First-principles data

1. CoTi$_{2}$S$_{4}$ (C2/m, No. 12): PBEsol+DMFT long-time d-shell moment in the paramagnet (maximum over sites) 0.902 Bohr magnetons, instantaneous d-shell moment (maximum over sites) 1.583 Bohr magnetons, mass enhancement m*/m 2.315
2. Hf$_{2}$ZrMoSe$_{8}$ (C2/m, No. 12): PBEsol+DMFT long-time d-shell moment in the paramagnet (maximum over sites) 1.204 Bohr magnetons, instantaneous d-shell moment (maximum over sites) 2.125 Bohr magnetons, mass enhancement m*/m 1.665
3. manganese diboride (P6/mmm, No. 191): PBEsol+DMFT long-time d-shell moment in the paramagnet (maximum over sites) 1.552 Bohr magnetons, instantaneous d-shell moment (maximum over sites) 2.323 Bohr magnetons
4. Y$_{2}$NiN$_{2}$ (I4/mmm, No. 139), (001) slab, thickness t = 11.9 Å: PBEsol+DMFT long-time d-shell moment in the paramagnet (maximum over sites) 0.016 Bohr magnetons, instantaneous d-shell moment (maximum over sites) 0.870 Bohr magnetons
5. Ta7Co (Im-3m): PBEsol+DMFT long-time d-shell moment in the paramagnet (maximum over sites) 0.306 Bohr magnetons, instantaneous d-shell moment (maximum over sites) 1.546 Bohr magnetons, mass enhancement m*/m 1.101
6. Ni$_{2}$CuSn (I4/mmm, No. 139), under biaxial strain of +1% in the (001) plane: PBEsol+DMFT long-time d-shell moment in the paramagnet (maximum over sites) 0.067 Bohr magnetons, instantaneous d-shell moment (maximum over sites) 0.944 Bohr magnetons, mass enhancement m*/m 1.320
7. CaPdF$_{6}$ (Fm$\bar{3}$m, No. 225), under biaxial strain of +1% in the (111) plane: PBEsol+DMFT long-time d-shell moment in the paramagnet (maximum over sites) 0.034 Bohr magnetons, instantaneous d-shell moment (maximum over sites) 0.987 Bohr magnetons
8. Y2PdMn3In4 (P-4m2): PBEsol+DMFT long-time d-shell moment in the paramagnet (maximum over sites) 3.751 Bohr magnetons, instantaneous d-shell moment (maximum over sites) 3.849 Bohr magnetons